Calculated properties

DFT-r2SCAN gives CuIrLaCa (Amm2) a calcium electric field gradient (Vzz) of 1.49 ×10²¹ V/m², a calcium electric field gradient (EFG) asymmetry parameter of 0.53, a modulus of the calcium nuclear quadrupole coupling e²Qq/h of 1.47 MHz, a highest Ca NQR frequency of 0.305 MHz and a lanthanum electric field gradient (Vzz) of -3.86 ×10²¹ V/m².
DFT-PBEsol gives Fe2Ni9Si (P4/mmm) a second-order elastic constant C13 of 182.9 GPa, a second-order elastic constant C33 of 314.1 GPa, a second-order elastic constant C44 of 142.6 GPa, a maximum atom-resolved spin moment of 2.881 μ_B, a VRH Poisson's ratio of 0.299 and an isotropic aggregate VP of 6.483 km/s.
DFT-r2SCAN gives U₃O₁₀H₂ (P1̄) a root-mean-square displacement of U along one axis at 0 K of 0.028 Å, a root-mean-square displacement of O along one axis at 0 K of 0.065 Å and a root-mean-square displacement of H along one axis at 0 K of 0.153 Å.
DFT-r2SCAN gives SmHS (P6̄m2) an average Bader volume of Sm of 16.5 Å³, an average Bader volume of H of 7.3 Å³ and an average Bader volume of S of 25.0 Å³.
r²SCAN+rVV10 predicts that amorphous Si₀.₆₅Al₀.₂₃Ba₀.₁₂O₁.₃₀₆N₀.₃₀₆ (remark: a learned potential made the glass) has a vibrational specific heat (harmonic, T = 100 K) of 0.220 J/(g K), a vibrational specific heat (harmonic, T = 150 K) of 0.343 J/(g K), a vibrational specific heat (harmonic, T = 200 K) of 0.448 J/(g K), a vibrational specific heat (harmonic, T = 250 K) of 0.536 J/(g K), a vibrational specific heat (harmonic, T = 300 K) of 0.609 J/(g K) and a vibrational specific heat (harmonic, T = 400 K) of 0.719 J/(g K).
DFT-r2SCAN gives Ga₅In₄ (I4/mmm) a partial DOS of In 5s states at EF per eV and In atom of 0.12, a partial DOS of In 5p states at EF per eV and In atom of 0.21, a partial DOS of Ga 4s states at EF per eV and Ga atom of 0.092 and a partial DOS of Ga 4p states at EF per eV and Ga atom of 0.26.
DFT-r2SCAN predicts that K₃PuO₄(OH)₂·2H₂O (P2₁/c) has a spacing between the uppermost valence band and the next one of like spin of 0.00 eV and a ΔE to VB top of opposite spin of 0.02 eV.
SevenNet-0 (machine-learned potential) predicts that the (110) surface of Y6AsN2S2 (C2/m) (15.9 Å film) has a surface energy γ of 0.6 J m-2.
r²SCAN+rVV10 predicts that NaAsI₃ (C2/m) has a ΔE_hull of 54 meV/atom, a crystal binding energy relative to isolated atoms of 2.35 eV per atom, a ρ of 4.05 g/cm³ and an energy of formation including the spin-orbit interaction of -0.631 eV per atom.
HSE06+BSE gives CeLi₂N₂ (P3̄m1) (remark: doubtful) an EB of the lowest-lying direct exciton of 0.388 eV.
r²SCAN+D3(BJ) gives a Te_Bi center in Bi₂Ge₃O₉ (P6₃/m) (1 in 4) a unit-cell parameter a of 7.016 Å, a unit cell dimension c of 9.756 Å, a mean dopant–neighbour distance over the 3 closest atoms of 1.956 Å and a change in average atomic volume of 0.701 %.
r²SCAN+U gives CaMnTeO6 (P312) (at 600 K) a κ-weighted median phonon group velocity for transport along the most conductive direction of 2.8 km/s and a median phonon scattering time for heat-carrying modes in the direction of best heat conduction of 5.1 ps.
DFT-r2SCAN gives In₃Rh₂Ti₂ (R3̄m) a lightness (L*) of 74, an a* (CIELAB colour) of 3, a CIELAB b* of -1 and a CIELAB chroma of 3.
r²SCAN+rVV10 gives HoMnPS (P-1) a formation energy of -1.5 eV per atom.
DFT-r2SCAN gives Ta5N6 (P63/mcm) an ε1 at 633 nm of 6.2 and an Im(ε) at 633 nm of 20.
DFT-r2SCAN predicts that GaCuY₂Ge₂ (Pmm2) has a DOS at the Fermi level of 0.38 per eV per atom.